Computed values

With DFT (r2SCAN), we obtain for La5TaN6 (C2/m, #12) a reflectance (450 nm) of 26 %, a reflectance (550 nm) of 22 %, a reflectance (633 nm) of 19 % and a reflectance (650 nm) of 19 %.
Calculations on LiPb (11-20)/Cu2CdSiTe4 (110) with r²SCAN+rVV10 (remark: this method failed a lab check: work of separation) yield a work of separation of 0.775 J/m².
With hybrid DFT (HSE06), we obtain for SbS2 (C2/m, #12) an electronic permittivity of 11.0, a refractive index of 3.32, a birefringence of 0.827, a reflectance below the gap of 0.288 and an electronic polarisability of 12.8 Å³ per formula unit.
With DFT (r2SCAN), we obtain for Ba2AuScO6 (Fm-3m, #225) (at 300 K) a frequency below which heat is carried (50%) of 73 cm-1 and a frequency below which heat is carried (90%) of 170 cm-1.
Calculations on the point defect Ge(O) (site 2 of 2) in SrNi4O8 (R-3m, #166) (1 in 16) with DFT-PBEsol (remark: doubtful: the cell isn't fully relaxed) yield a density of states within about 0.4 eV of the Fermi level of 0.453 states/eV per atom, a spin polarisation near the Fermi level of 58.86 %, a net spin moment of the cell of 2.01 μB and a largest spin moment on one atom of 0.727 μB.
With hybrid DFT (HSE06), we obtain for the point defect Vac(Sc) in Au3ScO6 (P-1, #2) (remark: further charges may be stable) a transition level above valence band (-2/-3) of 1.42 eV and a transition level below conduction band (-2/-3) of 1.11 eV.
Calculations on valence-band holes in Ta3Sb (Pm-3n, #223) with r²SCAN + spin-orbit coupling (remark: The undoped crystal's own electrons and holes change the coefficient by 10 μV/K or more up to 10²¹ per cm³ at 300 K, up to 10²¹ at 600 K and up to 10²¹ at 900 K, and the second set's often at heavier doping and lower temperature too. Those values hang on the overlap, and on giving electrons and holes the same relaxation time. HSE06 gives these bands no gap) yield a Seebeck coefficient at 300 K (doping 1e+18 per cm³) of 6 μV/K, a Seebeck coefficient at 300 K (doping 1e+19 per cm³) of 6 μV/K, a Seebeck coefficient at 300 K (doping 1e+20 per cm³) of 8 μV/K and a Seebeck coefficient at 300 K (doping 1e+21 per cm³) of 25 μV/K.
With DFT (r2SCAN), we obtain for NbVMn4 (F-43m, #216) a volume of 13.8 Å³ per atom.
Calculations on Te (10-10)/Y2O3 (110) with r²SCAN+rVV10 yield a work of separation of 0.51 J/m², a shortest distance across of 2.11 Å and an interface dipole of 1.19 eV.
Calculations on Sc11Mg9Pt4 (Cmmm, #65) with DFT (r2SCAN) yield a states at Fermi level with spin-orbit coupling of 0.86 per eV per atom and a cohesive energy with spin-orbit coupling of 3.86 eV/atom.
Calculations on the BaO2H2 (001)/AlP (111)A heterojunction with r²SCAN+rVV10 with HSE06 band edges yield a valence offset (film less substrate) of -3.66 eV and a conduction offset (film less substrate) of 0.554 eV.
In experiments on Ca(OH)2 (P-3m1), the cohesive energy is 2097.9 kJ/mol (298.15 K, enthalpy of atomisation at 298 K). In experiments on Ca(OH)2 (portlandite, P-3m1), the density is 2.23 g/cm³. With DFT (r2SCAN), we obtain for Ca(OH)2 (P21/c) an energy above hull of 20 meV/atom, a cohesive energy of 4.48 eV/atom and a density of 2.59 g/cm³.
Calculations on Ca2AlRhO6 (P2_1/c, #14) with DFT (r2SCAN) yield a field gradient Vzz (Ca) of -2.11 ×10²¹ V/m², a field gradient's asymmetry (Ca) of 0.71, a quadrupole coupling size (Ca) of 2.08 MHz, a highest NQR line (Ca) of 0.422 MHz, a field gradient Vzz (Al) of -0.18 ×10²¹ V/m² and a field gradient's asymmetry (Al) of 0.32.
Calculations on a Pd (001)/NaF (001) stack with r²SCAN+rVV10 with HSE06 band edges yield an electron barrier of 4.57 eV.
Calculations on LiAlS2 (Pna21) with r²SCAN shifted to the HSE06 gap yield a refractive index at long wavelengths of 2.03, an electronic permittivity of 4.12, a refractive index at 589 nm of 2.09, a birefringence at long wavelengths of 0.015, a birefringence at 589 nm of 0.018 and a Abbe number of 27.
Calculations on a Pd7Se4 (010)/SrSiO3 (11-1) Schottky contact with r²SCAN+rVV10 with HSE06 band edges (remark: this method failed a lab check: a barrier's change between two metals on one substrate) yield an electron barrier of 2.74 eV and a hole barrier of 3.72 eV.